Compound; Symmetry; Method; Result
Ni5S4; I-42m; DFT (r2SCAN); "Curie temperature 69 K; mean field temperature 120 K; Curie Weiss temperature 120 K; magnon bandwidth 229 meV"
ZrMn2S4; P4122; DFT (r2SCAN); "Curie temperature 179 K; mean field temperature 293 K; Curie Weiss temperature -429 K; magnon bandwidth 33 meV"
FeCoNi4S8; F-43m; DFT (r2SCAN); "Curie temperature 662 K; mean field temperature 793 K; Curie Weiss temperature 764 K; magnon bandwidth 261 meV"
IrFe5Ti6; Immm; DFT (r2SCAN); "Curie temperature 607 K; mean field temperature 719 K; Curie Weiss temperature 716 K"